At the DFT (r2SCAN) level, CaCdH2O2F2 [Pm] shows a one-third of the trace of the high-frequency dielectric tensor of 2.574 and a mean long-wavelength refractive index of 1.604.
According to DFT-PBEsol, Mg₄AsPN₆ [Cm, monoclinic] has a one-third of the trace of the high-frequency dielectric tensor of 4.544 and a mean long-wavelength refractive index of 2.132.
At the AK13 level, CaGaH₅ [P2₁, monoclinic] shows a one-third of the trace of the high-frequency dielectric tensor of 3.520 and a mean long-wavelength refractive index of 1.876.
At the DFT-PBEsol level, SrSc2O4 [Pnma] shows a one-third of the trace of the high-frequency dielectric tensor of 4.585 and a mean long-wavelength refractive index of 2.141.
According to DFT (r2SCAN), ordered Cs₀.₅K₀.₅BeBr₃ [Cm, monoclinic] (+1.5% (100) biaxial strain) has a one-third of the trace of the high-frequency dielectric tensor of 2.718 and a mean long-wavelength refractive index of 1.649.
At the DFT-PBEsol level, Mg₃CdZn₂O₆ [P3m1, trigonal] (remark: doubtful) shows a one-third of the trace of the high-frequency dielectric tensor of 4.475, an average κL at room temperature of 15.12 W m⁻¹ K⁻¹, a κ_lat ⊥ c at room temperature of 20.82 W m⁻¹ K⁻¹, an average lattice thermal conductivity of the isotopically pure crystal at room temperature of 16.13 W m⁻¹ K⁻¹ and a mean long-wavelength refractive index of 2.115.
According to DFT (r2SCAN), ordered Cs₁.₅K₀.₅AuP [Pm, monoclinic] (remark: doubtful) has a one-third of the trace of the high-frequency dielectric tensor of 6.235 and a mean long-wavelength refractive index of 2.497.
At the DFT (r2SCAN) level, LiBrF2 [P63/mmc] (remark: doubtful) shows a one-third of the trace of the high-frequency dielectric tensor of 2.645 and a mean long-wavelength refractive index of 1.626.
According to DFT-PBEsol, ZnTe [P63mc] (remark: doubtful) has a one-third of the trace of the high-frequency dielectric tensor of 8.960 and a mean long-wavelength refractive index of 2.993. In the lab, ZnTe (F-43m) shows an electronic permittivity of 7.28 (300 K) and a refractive index of 2.76 (at 1240 nm, 298 K).
According to DFT-PBEsol, ordered Cd₀.₅Zn₀.₅S₀.₇₅Se₀.₂₅ [Amm2, orthorhombic] (remark: doubtful) has a one-third of the trace of the high-frequency dielectric tensor of 6.657, an average κL at room temperature of 8.889 W m⁻¹ K⁻¹, an average lattice thermal conductivity of the isotopically pure crystal at room temperature of 9.171 W m⁻¹ K⁻¹ and a mean long-wavelength refractive index of 2.580.
At the DFT-PBEsol level, Au6TaNbS8 [P-4m2] (remark: doubtful) shows a one-third of the trace of the high-frequency dielectric tensor of 7.634 and a mean long-wavelength refractive index of 2.763.
At the DFT-PBEsol level, Rb₂CuAgZn₂Se₄ [C2/m, monoclinic] (ε = -2.4% along [100], all other strain components zero) shows a one-third of the trace of the high-frequency dielectric tensor of 5.944 and a mean long-wavelength refractive index of 2.438.